Calculated properties

PbS₃O₁₀ [Pbcn] / HSE06 / theoretical least direct gap 6.76 eV / theoretical band gap with spin-orbit coupling 5.88 eV / theoretical least direct gap with spin-orbit coupling 5.92 eV
HgMn4S8 [P-1] / r2SCAN+rVV10 / formation energy -0.71 eV/atom
Li₃NbO₄ [I-43m], native Li interstitial / HSE06 (remark: further charges may be stable) / transition level above valence band (+1/0) 4.90 eV / transition level below conduction band (+1/0) 0.74 eV
C16H12Br2CuN4 [P-1] / r2SCAN+rVV10 shifted to the HSE06 gap / refractive index at 589 nm (at 25° from c) 1.64 / refractive index at 589 nm (at 12° from b) 2.07 / refractive index at 589 nm (at 28° from a) 2.13